Q: What does PBEsol give for 3C-SiC [F-43m] (+1% biaxial strain in the (111) plane, other dimensions held)?
A: The energy relative to the unstrained cell is 3.630 meV/atom and the mean in-plane stress, positive in tension is 5.796 GPa.

Task: estimate the r²SCAN result for the (10-10) facet of YAgSi [P-62m, hexagonal] (top layer YAgSi, then Ag and, on the other side, top layer Ag, then Si).
Answer: mean surface energy 1.50 J/m² and mean tensile surface stress averaged over directions 0.7 N/m

Task: estimate the r2SCAN+rVV10 result for Cr(N2H5)2(SO4)2 (chromium(II) hydrazinium sulfate) [P-1, triclinic].
Answer: isochoric specific heat at 298 K 0.895 J/(g K)

Task: estimate the r2SCAN+rVV10 result for Cu2MnGaTe4 [I-42m, tetragonal].
Answer: shear modulus 14.7 GPa, Young's modulus 40.5 GPa, Poisson ratio 0.38, density 5.84 g/cm³, hydrostatic bulk modulus 54.3 GPa and universal anisotropy index 0.86

Q: What does r²SCAN give for MgZn3 [P6_3/mmc, hexagonal]?
A: The states at the Fermi level per eV per atom of its element (Zn 3d) is 0.006.

Q: What does r2SCAN with HSE06 band edges give for a Ba-for-K substitution (Ba_K) in KZr(HPO4)(PO4) [P2/c, monoclinic] (site 2e at 0 0.02 0.25, in the growth that favours it most) (remark: further charges may be stable)?
A: The formation energy with Fermi level at valence band top (charge +1) is -2.53 eV and the formation energy with Fermi level at valence band top (charge 0) is 2.32 eV.

Q: What does r2SCAN+rVV10 with HSE06 band edges give for P6_3mc BeO(11-20) on a Pn-3m Ag2O(110) substrate?
A: The valence offset (film less substrate) is -2.70 eV and the conduction offset (film less substrate) is 5.87 eV.

Task: estimate the r2SCAN with HSE06 band edges result for the interface between Ni2B and GaN(0001) (remark: this method failed its lab check).
Answer: electron barrier 1.29 eV and hole barrier 1.86 eV

Task: estimate the PBEsol result for RbCdF2Cl [P4mm].
Answer: theoretical band gap 3.41 eV

Task: estimate the r2SCAN+rVV10 result for the F-43m ZnS(111)B/P6_3/m Si3N4(0001) interface, coincidence cell 2.
Answer: work of separation 2.00 J/m², shortest distance across 1.98 Å and interface dipole -0.153 eV

Q: What does r2SCAN+rVV10 give for Rb2CdPH [P21/m]?
A: The mean Bader charge (Rb) is 0.75 e, the mean Bader charge (Cd) is 0.37 e, the mean Bader charge (P) is -1.32 e and the mean Bader charge (H) is -0.56 e.

Q: What does r2SCAN+U+rVV10 give for TlNiFe2Cl8 [Cm, monoclinic]?
A: The formation energy is -1.05 eV/atom.

Task: estimate the r²SCAN result for Pd8Al2Sb [Imm2].
Answer: electrons per atom (filled shells, Sb 5p) 3.1 and band centre from the Fermi level (filled shells, Sb 5p) -4.68 eV

Q: What does r²SCAN give for Ta6Mn5Co [Immm]?
A: The sizes of spin moments (with spin-orbit coupling, Co) is 1.58 μB and the net spin moment (with spin-orbit coupling) is 1.69 μB per formula unit.

Q: What does r²SCAN give for TaCoAl [P-62m, hexagonal]?
A: The elastic constant (C11) is 317 GPa, the elastic constant (C12) is 128 GPa, the elastic constant (C13) is 151 GPa, the elastic constant (C33) is 289 GPa and the elastic constant (C44) is 138 GPa.

Task: estimate the r2SCAN+U result for Cs2KFeOF5 [I4mm, tetragonal].
Answer: energy above hull 82 meV/atom and density 4.33 g/cm³

Task: estimate the r2SCAN+U result for the (011) facet of GdMo5O8 [P2_1/c, monoclinic] (remark: with the H2O split).
Answer: adsorption energy of H2O on a metal or metalloid ion -2.12 eV and adsorption energy of CO on a metal or metalloid ion less that of H2O 1.10 eV

Task: estimate the r²SCAN result for Ta4Ru5Sn [P4/mmm, tetragonal].
Answer: electrons per atom (filled shells, Sn 5p) 2.6 and band centre from the Fermi level (filled shells, Sn 5p) -4.99 eV

Q: What does r2SCAN+D3(BJ) give for GaSH [Amm2, orthorhombic] (on the lattice of GaSF) (remark: doubtful: it relaxed to a cell whose proportions differ from the given one's by over 8%)?
A: The theoretical smallest direct gap is 3.170 eV.

Q: What does r²SCAN give for Li3MnPu2S6 [C2/m, monoclinic]?
A: The nearest neighbours (Mn–S) is 2.65 Å, the nearest neighbours (Li–S) is 2.67 Å and the nearest neighbours (Pu–S) is 2.72 Å.

Task: estimate the r²SCAN result for SrPd2Si [Pmmn, orthorhombic].
Answer: volume 21.2 Å³/atom

Q: What does HSE06 + SOC give for conduction electrons in beta-tungsten trioxide [Pbcn, orthorhombic]?
A: The Seebeck coefficient at 900 K (doping 1e+18 per cm³) is -643 μV/K, the Seebeck coefficient at 900 K (doping 1e+19 per cm³) is -445 μV/K, the Seebeck coefficient at 900 K (doping 1e+20 per cm³) is -250 μV/K and the Seebeck coefficient at 900 K (doping 1e+21 per cm³) is -83 μV/K.

Q: What does PBEsol give for K2SeCl4I2 [I4/mmm, tetragonal]?
A: The theoretical smallest direct gap is 1.775 eV.

Q: What does r2SCAN+U give for NaTiVCl6 [C2/c]?
A: The electron effective mass is 24.00 m_e.

Task: estimate the r²SCAN result for orthorhombic bismuth titanate [Aea2, orthorhombic].
Answer: electrons per atom (filled shells, Bi 6s) 1.8, band centre from the valence band top (filled shells, Bi 6s) -8.05 eV, electrons per atom (filled shells, Bi 6p) 1.3, band centre from the valence band top (filled shells, Bi 6p) -3.64 eV, electrons per atom (filled shells, Ti 3d) 2.0 and band centre from the valence band top (filled shells, Ti 3d) -3.19 eV

Q: What does r²SCAN give for RhPt3 [Pm-3m, cubic]?
A: The magnetic moment is 0.52 μB/atom.

Q: What does MS2 give for AgMg3Zn2 [Amm2, orthorhombic]?
A: The density of states within about 0.4 eV of the Fermi level is 0.269 states/eV per atom.

Task: estimate the r²SCAN result for BaMg6Si2 [P4/mmm, tetragonal].
Answer: absorption of a small sphere in water (400 to 700 nm) 13 μm²/μm³ and absorption of a small sphere in water (700 to 1350 nm) 4.6 μm²/μm³

Q: What does HSE06 give for a F-for-O substitution (F_O) in Na2Ba2UO2S4 [P-1, triclinic]?
A: The transition level above valence band (+1/0) is 0.70 eV and the transition level below conduction band (+1/0) is 1.86 eV.

Task: estimate the r2SCAN+rVV10 with HSE06 band edges result for C2/c LaNbO4(110) on a Fm-3m Rb2O(100) substrate.
Answer: valence offset (film less substrate) -1.49 eV and conduction offset (film less substrate) 1.02 eV

Task: estimate the r2SCAN+rVV10 with HSE06 band edges result for a Co(0001)/TiO2(101) (rutile type) stack.
Answer: electron barrier 0.477 eV

Task: estimate the r²SCAN result for Ru2SeS3 [P2_1, monoclinic].
Answer: strongest infrared line 351 cm-1, strongest infrared line's intensity 320 km/mol, total infrared intensity 2083 km/mol and highest polar longitudinal frequency 413 cm-1